DFT results

With r²SCAN, we obtain for NdTeF (P4/nmm, No. 129) a vibrational contribution to the entropy at 50 K of 13.2 J/(mol K), a vibrational contribution to the entropy at 100 K of 40.2 J/(mol K), a vibrational contribution to the entropy at 200 K of 82.2 J/(mol K), a vibrational contribution to the entropy at 298 K of 109.8 J/(mol K), a vibrational contribution to the entropy at 600 K of 160.8 J/(mol K) and a vibrational contribution to the entropy at 1000 K of 198.9 J/(mol K).
With r2SCAN+rVV10, we obtain for La₂GeI₂ (R3̄m, No. 166) a vibrational contribution to the entropy at 50 K of 40.5 J/(mol K), a vibrational contribution to the entropy at 100 K of 102.0 J/(mol K), a vibrational contribution to the entropy at 200 K of 180.0 J/(mol K), a vibrational contribution to the entropy at 298 K of 228.5 J/(mol K), a vibrational contribution to the entropy at 600 K of 314.5 J/(mol K) and a vibrational contribution to the entropy at 1000 K of 378.0 J/(mol K).
With r²SCAN, we obtain for silver titanium phosphate (AgTi₂(PO₄)₃) (R3̄c, No. 167) a vibrational contribution to the entropy at 50 K of 40 J/(mol K), a vibrational contribution to the entropy at 100 K of 101 J/(mol K), a vibrational contribution to the entropy at 200 K of 225 J/(mol K), a vibrational contribution to the entropy at 298 K of 329 J/(mol K), a vibrational contribution to the entropy at 600 K of 572 J/(mol K) and a vibrational contribution to the entropy at 1000 K of 781 J/(mol K).
Calculations on K2BiInI6 (R3) with r2SCAN+rVV10 yield a vibrational contribution to the entropy at 50 K of 173 J/(mol K), a vibrational contribution to the entropy at 100 K of 317 J/(mol K), a vibrational contribution to the entropy at 200 K of 481 J/(mol K), a vibrational contribution to the entropy at 298 K of 579 J/(mol K), a vibrational contribution to the entropy at 600 K of 753 J/(mol K) and a vibrational contribution to the entropy at 1000 K of 880 J/(mol K).
Calculations on AgNiAuF₆ (P3̄1c, No. 163) with r2SCAN+U yield a vibrational contribution to the entropy at 50 K of 33.3 J/(mol K), a vibrational contribution to the entropy at 100 K of 89.1 J/(mol K), a vibrational contribution to the entropy at 200 K of 189.9 J/(mol K), a vibrational contribution to the entropy at 298 K of 265.5 J/(mol K), a vibrational contribution to the entropy at 600 K of 412.2 J/(mol K) and a vibrational contribution to the entropy at 1000 K of 524.7 J/(mol K).
Calculations on Ag2MnInSe4 (I-4) with r2SCAN+rVV10 yield a vibrational contribution to the entropy at 50 K of 74.4 J/(mol K), a vibrational contribution to the entropy at 100 K of 156.0 J/(mol K), a vibrational contribution to the entropy at 200 K of 272.0 J/(mol K), a vibrational contribution to the entropy at 298 K of 347.2 J/(mol K), a vibrational contribution to the entropy at 600 K of 484.0 J/(mol K) and a vibrational contribution to the entropy at 1000 K of 584.8 J/(mol K).
Calculations on Ca2YAgS4 (P2/m) with r²SCAN yield a vibrational contribution to the entropy at 50 K of 39.2 J/(mol K), a vibrational contribution to the entropy at 100 K of 98.4 J/(mol K), a vibrational contribution to the entropy at 200 K of 201.6 J/(mol K), a vibrational contribution to the entropy at 298 K of 273.6 J/(mol K), a vibrational contribution to the entropy at 600 K of 408.0 J/(mol K) and a vibrational contribution to the entropy at 1000 K of 508.8 J/(mol K).
Calculations on ordered Mg₀.₂₅Cd₀.₅Zn₀.₂₅O (Imma, No. 74) with r²SCAN yield a vibrational contribution to the entropy at 50 K of 2.8 J/(mol K), a vibrational contribution to the entropy at 100 K of 12.0 J/(mol K), a vibrational contribution to the entropy at 200 K of 31.6 J/(mol K), a vibrational contribution to the entropy at 298 K of 47.2 J/(mol K), a vibrational contribution to the entropy at 600 K of 79.2 J/(mol K) and a vibrational contribution to the entropy at 1000 K of 104.0 J/(mol K).
With r²SCAN, we obtain for SrAu₂Si₂ (I4/mmm, No. 139) a vibrational contribution to the entropy at 50 K of 34.5 J/(mol K), a vibrational contribution to the entropy at 100 K of 81.5 J/(mol K), a vibrational contribution to the entropy at 200 K of 149.5 J/(mol K), a vibrational contribution to the entropy at 298 K of 195.0 J/(mol K), a vibrational contribution to the entropy at 600 K of 279.5 J/(mol K) and a vibrational contribution to the entropy at 1000 K of 342.5 J/(mol K).
With r2SCAN+rVV10, we obtain for Mn₂VS₆ (C2/m, No. 12) a vibrational contribution to the entropy at 50 K of 14.4 J/(mol K), a vibrational contribution to the entropy at 100 K of 56.7 J/(mol K), a vibrational contribution to the entropy at 200 K of 151.2 J/(mol K), a vibrational contribution to the entropy at 298 K of 225.0 J/(mol K), a vibrational contribution to the entropy at 600 K of 371.7 J/(mol K) and a vibrational contribution to the entropy at 1000 K of 484.2 J/(mol K).
Calculations on Sr₂Sb₂O₅ (Pnma, No. 62) with r²SCAN yield a vibrational contribution to the entropy at 50 K of 25.2 J/(mol K), a vibrational contribution to the entropy at 100 K of 77.4 J/(mol K), a vibrational contribution to the entropy at 200 K of 169.2 J/(mol K), a vibrational contribution to the entropy at 298 K of 239.4 J/(mol K), a vibrational contribution to the entropy at 600 K of 380.7 J/(mol K) and a vibrational contribution to the entropy at 1000 K of 491.4 J/(mol K).
Calculations on GaAlS₃ (Cmc2₁, No. 36) with r2SCAN+rVV10 yield a vibrational contribution to the entropy at 50 K of 8.5 J/(mol K), a vibrational contribution to the entropy at 100 K of 32.0 J/(mol K), a vibrational contribution to the entropy at 200 K of 83.0 J/(mol K), a vibrational contribution to the entropy at 298 K of 123.5 J/(mol K), a vibrational contribution to the entropy at 600 K of 204.5 J/(mol K) and a vibrational contribution to the entropy at 1000 K of 266.5 J/(mol K).